Simulation summary

1. CaAg2Si2 [I4/mmm], neutral O interstitial, 25-atom cell, from the pure elements: MACE-MPA-0 (machine-learned potential) formation enthalpy -3.12 eV
2. TaNi2S3 [P21/m], sheet, 2 layers: rev-vdW-DF2 cleavage energy 0.40 J/m2
3. Ca2FeZnN [P4/mmm, tetragonal]: r2SCAN unscreened plasma energy of the conduction electrons 3.13 eV, minimum unscreened plasma energy over polarizations 2.48 eV, lowest volume plasmon energy Ep 12.75 eV, αs (opaque sample) 51 %, daylight transmission at 10 nm thickness 38 %, hyperbolic window width 0.00 eV
4. ScZr3Zn4 [P4/mmm]: r2SCAN minimum Sc–Zn interatomic distance 2.86 Å, minimum Zr–Zn interatomic distance 2.88 Å
5. LiGaTe2 (lithium gallium telluride) [P3m1, trigonal]: rVV10 (remark: doubtful) electronic density of states near the Fermi level (within about 0.2 eV) 0.323 states/eV per atom
6. CaYCuTe2Se [Cmcm, orthorhombic]: HSE06 with spin–orbit coupling undoped thermopower at 600 K with ∇T along a -190 μV K⁻¹, undoped thermopower at 900 K with ∇T along a -157 μV K⁻¹, undoped b-axis Seebeck coefficient at 600 K 80 μV K⁻¹, undoped b-axis Seebeck coefficient at 900 K 70 μV K⁻¹, undoped c-axis Seebeck coefficient at 600 K 332 μV K⁻¹, undoped c-axis Seebeck coefficient at 900 K 136 μV K⁻¹
7. KBeMnSe3 [Cmcm, orthorhombic]: r2SCAN orbital-resolved DOS at EF for Mn 3d (eV⁻¹ per Mn atom) 0.44, orbital-resolved DOS at EF for Se 4p (eV⁻¹ per Se atom) 0.35
8. YPd7Si2 [I4/mmm, tetragonal]: r2SCAN real part of the dielectric constant at a wavelength of 633 nm 6.6, absorptive part ε2 of the complex permittivity for 633 nm light 22